{"formula": "Al2GaPO7", "sg": "Cm, no. 8", "xc": "BEEF-vdW", "m_e* [mₑ]": 0.44}